Formula & Space group & Functional & Remark & Result \\
\hline
NaAuO2 & Cmcm & r2SCAN meta-GGA & - & highest hole effective mass in any crystal direction 4.47 m_e; energy separation between the highest and second-highest valence bands at the VBM k-point 0.18 eV; smallest vertical gap to the next band up among states near the conduction band edge 0.00 eV; minimum VB1–VB2 splitting over states near the VBM 0.01 eV; energy separation between the CBM and the opposite-spin conduction band edge 0.00 eV; absolute VBM offset between spin channels 0.00 eV \\
AgAuBr2 & C2/m & r2SCAN meta-GGA & - & highest hole effective mass in any crystal direction 1.22 m_e; energy separation between the highest and second-highest valence bands at the VBM k-point 0.72 eV; smallest vertical gap to the next band up among states near the conduction band edge 1.48 eV; minimum VB1–VB2 splitting over states near the VBM 0.65 eV; average in-plane hole effective mass (r2SCAN) 0.58 m_e \\
RbLi2AsS4 & I-42m & r2SCAN meta-GGA & - & highest hole effective mass in any crystal direction 2.90 m_e; energy separation between the highest and second-highest valence bands at the VBM k-point 0.04 eV; smallest vertical energy difference between the electron band and the next band near the CB edge 2.13 eV; minimum VB1–VB2 splitting over states near the VBM 0.00 eV; energy separation between the CBM and the opposite-spin conduction band edge 0.00 eV; absolute VBM offset between spin channels 0.00 eV \\
Li$_3$(OH)$_2$I & Pmmn, #59 & r²SCAN+D4 & or more & highest hole effective mass in any crystal direction 50 m_e \\